MoTeO6 (space group Pc) by r²SCAN -> electronic permittivity 5.56, lowest optical vibration 83 cm⁻¹, highest vibration at Γ, with the longitudinal shift 1037 cm⁻¹, largest principal refractive index 2.49, largest principal Born charge of Mo 8.26 e
Nb2Mo3 (space group No. 166) by BLYP -> density of states within about 0.2 eV of the Fermi level 0.621 states/eV per atom
ordered TiNCl0.5Br0.5 (space group No. 25), nanosheet, 1 monolayer by MACE-MPA-0+D3(BJ) (machine-learned potential) -> cleavage energy 0.32 J/m2
ordered Ga0.75Al0.25Sb (space group No. 25), -0.75% axial strain in the [010] direction by HSE06@PBE -> calculated band gap 0.92 eV
GaVO4 (space group I-4) by r²SCAN -> calculated band gap 3.78 eV
VRhSb (space group No. 62) by r²SCAN -> volume 17.3 Å³/atom
ZnInGaTe4 (space group I-4), start: r²SCAN by G₀W₀@r²SCAN -> least direct gap by G0W0 from r2SCAN 1.68 eV, excess of the least direct gap over the band gap by G0W0 from r2SCAN 0.00 eV
Li2FeF4 (space group No. 55) by PBEsol+U+V (U and V by linear response) -> largest moment of an atom by PBEsol+U+V 3.38 μB
TlFeCl6 (space group No. 148) by r²SCAN+U+rVV10 -> largest atomic moment 4.04 μB, magnetisation 0.00 T, lead of parallel spins over the best other order -9 meV per magnetic atom
Li3CuAl5 (space group P-3m1) by r²SCAN -> share of sunlight that a flat surface absorbs 29 %, plasmonic quality −ε1/ε2 at 300 nm 1.20, reflectance at 300 nm 67 %, transmittance of daylight through a film 10 nm thick 14 %, contrast of the reflectance between polarisations at 300 nm 4 points, ratio of the second-greatest to the greatest of the three principal plasma energies 0.94
LaReSi (space group No. 129) by phonons alone in r²SCAN, at 300 K -> mean free path of electrons at 300 K 2.6 nm
AlB2N2P (space group No. 119), -2.4% axial strain in the [100] direction by GGA-PBEsol -> lowest optical phonon at the zone centre (negative if imaginary) 276.8 cm⁻¹, mean lattice thermal conductivity at 300 K 89.70 W/(m K), lattice thermal conductivity across the c axis at 300 K 99.96 W/(m K), mean lattice thermal conductivity at 300 K with a single isotope of each element 92.81 W/(m K)
Ra3Ho4O9 (space group No. 155) by r²SCAN (remark: 4f moments left out) -> net moment 0.00 μB/atom
Na4Cl3F (space group Pm-3m) by GGA-PBEsol -> shear modulus (Hill average) 16.87 GPa, Young's modulus (Hill average) 42.21 GPa, highest zone-centre vibration of the computed cell 229.9 cm⁻¹, Poisson's ratio (Hill average) 0.251, longitudinal speed of sound in a polycrystal 4.765 km/s, transverse speed of sound in a polycrystal 2.748 km/s
Ag3O2 (space group R-3m) by a learned potential, on a structure that the potential relaxed and DFT didn't -> volume by a learned potential, on a structure that it relaxed and DFT didn't 15.65 Å³ per atom, formation energy by a learned potential, on a structure that it relaxed and DFT didn't 0.111 eV per atom, energy above rivals by a learned potential, on a structure that it relaxed and DFT didn't 184 meV per atom
TiTaZrAl5 (space group No. 123) by PET-OMAD-S (machine-learned potential) -> energy of formation -0.35 eV/atom
L10 CuPd by LAK (remark: doubtful: it includes the strain energy of another functional's geometry) -> energy of mixing from Pd and Cu in the Fm-3m structure -150.0 meV/atom
ScIn2N3 (space group No. 36), -0.5% axial strain in the [001] direction by HSE -> calculated smallest direct gap 2.687 eV
ScIrSi (space group No. 62) by r²SCAN -> width of the hyperbolic range of photon energy 0.00 eV, lightness L* 73, least plasma energy over polarisations 1.50 eV, plasmonic quality −ε1/ε2 at 633 nm 0.00, reflectance at 633 nm 45 %, transmittance of daylight through a film 10 nm thick 25 %
ZnPt(CN)4 (space group No. 49) by r²SCAN (remark: without LO-TO splitting) -> top optical phonon 2291 cm-1
InAl2P2As (space group No. 119), -3% (001) biaxial strain by HSE06@PBE -> calculated band gap 1.91 eV
Cs2CuMnBr6 (space group No. 36) by r²SCAN+U+rVV10 -> calculated least direct gap 0.55 eV
WTc4 (space group No. 87) by r²SCAN -> net moment 0.00 μB/atom
ReAl2 (space group No. 194) by r²SCAN+SOC -> density of states within about 0.2 eV of the Fermi level 0.341 states/eV per atom
Gd2NiSi3 (space group No. 20) by r²SCAN -> energy of formation -0.84 eV/atom
NiO (space group No. 166), +1% (11-20) biaxial strain by GGA-PBEsol (remark: doubtful) -> hole mass (harmonic mean over directions) 0.808 m_e; vs experiment: unstrained NiO (rocksalt, Fm-3m): hole mass 6 m_e
YTiGe (space group P4/nmm), no spin by r²SCAN -> density 5.52 g/cm³, cohesive energy 5.01 eV/atom, states at Fermi level 0.84 per eV per atom
PaRhP (space group No. 194) by r²SCAN+rVV10 -> density 11.11 g/cm³, cohesive energy 6.66 eV/atom, states at Fermi level 0.552 per eV per atom
Ti2PoO6 (space group No. 162) by r²SCAN, of the electrons alone, at long wavelengths -> refractive index 2.663, birefringence 0.060
Pt2HfTe2 (space group No. 166) by optB88-vdW -> energy of formation -0.56 eV/atom
CsNiVF6 (space group No. 74) by r²SCAN+U -> density 4.24 g/cm³, energy above competing phases -21 meV/atom
Lu2CdSe4 (space group Fd-3m) by GGA-PBEsol -> hole mass (harmonic mean over directions) 0.282 m_e